DFT results

1. Tl2Pt(IO3)6 [R-3, #148]: r2SCAN E_above_hull 0.0 meV atom⁻¹, cohesive energy (E_coh) 2.96 eV atom⁻¹, density ρ 6.35 g/cc, ΔE_f with SOC -0.399 eV atom⁻¹
2. BaLa2Mg [P4mm, #99]: r2SCAN spectral width of the indefinite-permittivity range 0.00 eV, ⟨ε_2^inter⟩ (800–2500 nm) 45
3. In4N2PSb [P3m1, #156], -1% biaxial strain parallel to (0001): HSE06 calculated band gap E_g 0.00 eV
4. Sr2Sb2O2Te3 [C2/m, #12]: r²SCAN+rVV10 and r²SCAN mean polar LO phonon energy 19 meV
5. Ba3MgU2O9 [P-3m1, #164]: HSE06 calculated band gap E_g 3.80 eV
6. Mn2NiZnN [P4/mmm, #123]: r2SCAN largest magnetic moment from the spin density integrated over an atomic sphere 2.99 μ_B, altermagnetic stabilisation energy, min E_other − min E_AM -48 meV per magnetic atom
7. bilayer of As2Te2Se: r²SCAN+rVV10 (remark: this method failed a lab check: work of separation) separation work 0.329 J m⁻²
8. RuIrTe4 [P2/m]: r2SCAN elastic tensor component C11 160 GPa, elastic tensor component C12 88.1 GPa, elastic tensor component C13 75.9 GPa, elastic tensor component C22 200 GPa, elastic tensor component C23 62.1 GPa, elastic tensor component C33 216 GPa
9. AgSc(SO4)2 [C2/m, #12]: HSE06 high-frequency dielectric constant ε_∞ 2.71, refractive index (RI) 1.65, birefringence magnitude 0.031, reflectance in the transparent region below the gap 0.060, electronic polarisability 14.3 Å³ per formula unit
10. (010)-oriented SrIr2B2 surface [Fddd, #70], B-terminated, with SrIr2 beneath: r2SCAN work function φ 3.98 eV
11. CaAlO(BO3) [Ccc2, #37], Ce(Ca) defect: r²SCAN with HSE06 band edges (remark: further charges may be stable) number of unpaired electrons per defect of charge +2 0.00, number of unpaired electrons per defect of charge +1 1, number of unpaired electrons per defect of charge 0 2
12. (001)-oriented Sc6Ag5Sn surface [Immm, #71], 21.7 Å thick film: vdW-DF2 work function φ 3.99 eV
13. Ba3Zn8 [Immm]: the RPA on formation and cohesion (on r²SCAN's orbitals) RPA cohesive energy 1.49 eV atom⁻¹, formation energy E_f at the RPA level -0.192 eV atom⁻¹
14. Ba2RhTiO6 [Fm-3m, #225]: r2SCAN plasma frequency ω_p 1.95 eV, rms electron group velocity at E_F 2.34 ×10⁵ m/s, resistivity–mean free path product (ρλ) 31.2 ×10⁻¹⁶ Ω m², spin polarization of the current -100 %
15. LaGd3V4O16 [C222, #21]: HSE06 calculated band gap E_g 4.52 eV
16. CoGa2Al6 [P-62m, #189]: r2SCAN average Co Bader charge -4.48 e, average Ga Bader charge -1.80 e, average Al Bader charge 1.35 e